YWMnSi₂ (space group I4̄m2) / r2SCAN meta-GGA / plasma frequency: 2.70 eV / rms Fermi velocity: 2.94 ×10⁵ m/s / resistivity times mean free path: 21.8 ×10⁻¹⁶ Ω m² / lowest plasma frequency: 2.15 eV / highest plasma frequency: 2.94 eV / resistivity times mean free path along best axis: 19.7 ×10⁻¹⁶ Ω m²
Ta₂NbIn (space group P4/mmm) / r2SCAN meta-GGA / plasma frequency: 3.76 eV / rms Fermi velocity: 4.59 ×10⁵ m/s / resistivity times mean free path: 17.1 ×10⁻¹⁶ Ω m² / lowest plasma frequency: 3.03 eV / highest plasma frequency: 4.07 eV / resistivity times mean free path along best axis: 14.6 ×10⁻¹⁶ Ω m²
LaNbSn (space group P4/nmm) / r2SCAN meta-GGA / plasma frequency: 3.05 eV / rms Fermi velocity: 4.74 ×10⁵ m/s / resistivity times mean free path: 27.3 ×10⁻¹⁶ Ω m² / lowest plasma frequency: 1.59 eV / highest plasma frequency: 3.56 eV / resistivity times mean free path along best axis: 20.5 ×10⁻¹⁶ Ω m²
Ba₅Au₂Ga (space group I4/mcm) / r2SCAN meta-GGA / plasma frequency: 1.62 eV / rms Fermi velocity: 2.23 ×10⁵ m/s / resistivity times mean free path: 45.8 ×10⁻¹⁶ Ω m² / lowest plasma frequency: 1.33 eV / highest plasma frequency: 1.74 eV / resistivity times mean free path along best axis: 41.4 ×10⁻¹⁶ Ω m²
UPdPt₆ (space group P4/mmm) / r2SCAN meta-GGA / plasma frequency: 3.62 eV / rms Fermi velocity: 3.42 ×10⁵ m/s / resistivity times mean free path: 14.3 ×10⁻¹⁶ Ω m² / lowest plasma frequency: 3.35 eV / highest plasma frequency: 3.75 eV / resistivity times mean free path along best axis: 13.8 ×10⁻¹⁶ Ω m²
Sc₈Sn₂Te (space group C2/m) / r2SCAN meta-GGA / plasma frequency: 1.06 eV / rms Fermi velocity: 1.32 ×10⁵ m/s / resistivity times mean free path: 63.0 ×10⁻¹⁶ Ω m² / lowest plasma frequency: 0.82 eV / highest plasma frequency: 1.16 eV / resistivity times mean free path along best axis: 51.4 ×10⁻¹⁶ Ω m²
MgZr₂Ir₅B₂ (space group P4/mbm) / r2SCAN meta-GGA / plasma frequency: 3.40 eV / rms Fermi velocity: 4.98 ×10⁵ m/s / resistivity times mean free path: 22.5 ×10⁻¹⁶ Ω m² / lowest plasma frequency: 0.92 eV / highest plasma frequency: 5.74 eV / resistivity times mean free path along best axis: 8.06 ×10⁻¹⁶ Ω m²
Sr₂MnRh₃Ge₄ (space group P4̄m2) / r2SCAN meta-GGA / plasma frequency: 3.93 eV / rms Fermi velocity: 4.06 ×10⁵ m/s / resistivity times mean free path: 14.0 ×10⁻¹⁶ Ω m² / lowest plasma frequency: 2.18 eV / highest plasma frequency: 4.56 eV / resistivity times mean free path along best axis: 10.5 ×10⁻¹⁶ Ω m²
Zn₃InSb₃ (space group R3̄) / r2SCAN+rVV10 / plasma frequency: 3.52 eV / rms Fermi velocity: 6.30 ×10⁵ m/s / resistivity times mean free path: 26.3 ×10⁻¹⁶ Ω m² / lowest plasma frequency: 2.83 eV / highest plasma frequency: 3.83 eV / resistivity times mean free path along best axis: 22.8 ×10⁻¹⁶ Ω m²
CmPd3 (space group Pm-3m) / r2SCAN meta-GGA / plasma frequency: 4.64 eV / rms Fermi velocity: 7.71 ×10⁵ m/s / resistivity times mean free path: 18.1 ×10⁻¹⁶ Ω m²
ZrGe₂ (zirconium digermanide) (space group Fddd) / r2SCAN meta-GGA / plasma frequency: 5.46 eV / rms Fermi velocity: 7.87 ×10⁵ m/s / resistivity times mean free path: 13.8 ×10⁻¹⁶ Ω m² / lowest plasma frequency: 5.25 eV / highest plasma frequency: 5.72 eV / resistivity times mean free path along best axis: 11.8 ×10⁻¹⁶ Ω m²
YCu2Al4 (space group Pnma) / r2SCAN meta-GGA / plasma frequency: 3.63 eV / rms Fermi velocity: 5.45 ×10⁵ m/s / resistivity times mean free path: 21.6 ×10⁻¹⁶ Ω m² / lowest plasma frequency: 2.35 eV / highest plasma frequency: 4.63 eV / resistivity times mean free path along best axis: 13.7 ×10⁻¹⁶ Ω m²